Calculated properties

[r2SCAN] Co23OsPt8 (Amm2): volume of the unit cell (64 atoms) = 776.3 Å³
[GFN1-xTB (tight binding)] SnSi₃ (P3m1, No. 156): volume of the unit cell = 290.2 Å³, number of formula units Z = 3